First-principles data

Within r2SCAN, V3Mo5 (P4/mmm) (at 12 GPa) is found to have a lattice constant a of 3.037 Å, a lattice parameter c of 12.14 Å, a D_calc of 9.378 g cm⁻³, an average nearest-neighbor distance of 2.623 Å, a minimum first-shell coordination distance d_min of Mo of 2.615 Å and a maximum first-shell bond length around molybdenum of 2.649 Å.
LaRh3Ge2 (Imma) was studied in r2SCAN, where its ε_2^inter(0.5 eV) equals 55, its ε_2^inter(0.75 eV) equals 45, its ε_2^inter(1 eV) equals 31, its ε_2^inter(1.25 eV) equals 31, its ε_2^inter(1.5 eV) equals 30 and its ε_2^inter(2 eV) equals 21.
Zr2MnNi2 (Immm) was studied in r2SCAN, where its number of electrons in occupied 4d states per Zr atom equals 3.2, its centroid of the occupied Zr 4d PDOS (E_F = 0) equals -2.13 eV, its number of electrons in occupied 3d states per Mn atom equals 5.6, its centroid of the occupied Mn 3d PDOS (E_F = 0) equals -2.77 eV, its number of electrons in occupied 3d states per Ni atom equals 8.8 and its centroid of the occupied Ni 3d PDOS (E_F = 0) equals -2.50 eV.
Within r2SCAN, Cu4TiTeS3 (Cm) is found to have a mean atomic volume of 18.7 Å^3/atom.
In on the Ge site (In_Ge) in orthorhombic Ru2Ge3 (8d site (0.13, 0.4, 0.4)) was studied in HSE06, where its (0/-1) charge transition level above the VBM equals 0.00 eV and its (0/-1) charge transition level below the CBM equals 0.87 eV.
Within r2SCAN, CaPdGa (Pnma) is found to have a plasma frequency of 4.24 eV, an RMS Fermi velocity of 4.94 ×10⁵ m/s, a figure of merit ρ_0λ of 14.5 ×10⁻¹⁶ Ω m², a min. plasma freq. of 3.15 eV, a largest principal value of ω_p of 5.08 eV and a ρ_0λ along the best axis of 10.8 ×10⁻¹⁶ Ω m².
Within r2SCAN, N on the O site (N_O) in zircon-type ZrSiO4 (remark: the host may rearrange around N_O(+4)) is found to have a metastable (+4/+3) charge transition level above the VBM of 0.41 eV.
SrCaO2 (P4/mmm) (at 8 GPa) was studied in PET-OMAD-S (machine-learned potential) (remark: without LO-TO splitting), where its top zone-centre optical mode equals 403 cm-1.
Within r2SCAN, Ca2LaSn (P4/mmm) is found to have a real permittivity ε′ at 633 nm of 2.4 and an imaginary part of the dielectric function at 633 nm of 15.
As measured, unstrained InGaO3 (β-Ga2O3 type, C2/m) has a band gap of 3.3 eV (approximate). hexagonal InGaO3 (P63/mmc) (+1.6% biaxial strain in the (11-20) plane) was studied in HSE06, where its calculated E_g equals 3.08 eV.
Conduction-band electrons in YNbN2 (P63/mmc) was studied in r2SCAN + spin-orbit coupling (remark: The undoped crystal's own electrons and holes change the coefficient by 10 μV/K or more up to 10¹⁹ per cm³ at 300 K, up to 10¹⁹ at 600 K and up to 10²⁰ at 900 K, and the second set's often at heavier doping and lower temperature too. Those values, of which some even have their sign reversed, hang on the gap, and on giving electrons and holes the same relaxation time. r2SCAN usually makes a gap too narrow. HSE06 gives these bands a gap of 0.35 eV), where its peak thermoelectric power factor per relaxation time at 300 K equals 9.5 ×10¹⁰ W/(m K² s) and its peak thermoelectric power factor per relaxation time at 900 K equals 74 ×10¹⁰ W/(m K² s).
Ti2NiCu3 (Fddd) was studied in r2SCAN, where its titanium electric field gradient (V_zz) equals 1.97 ×10²¹ V/m², its titanium electric field gradient (EFG) asymmetry parameter equals 0.13, its size of the Ti NMR quadrupolar coupling C_Q equals 11.8 MHz, its highest NQR transition frequency for Ti equals 2.52 MHz, its nickel electric field gradient (V_zz) equals 0.87 ×10²¹ V/m² and its nickel electric field gradient (EFG) asymmetry parameter equals 0.49.